Calculated properties

* intermetallic La₃Ru₂Pb₃ (C2/m, monoclinic): HSE06 density of states within about 0.2 eV of the Fermi level 0.457 states/eV per atom, shear modulus (Hill average) 32.34 GPa, Young's modulus (Hill average) 83.67 GPa, Poisson's ratio (Hill average) 0.293, longitudinal speed of sound in a polycrystal 3.392 km/s, transverse speed of sound in a polycrystal 1.834 km/s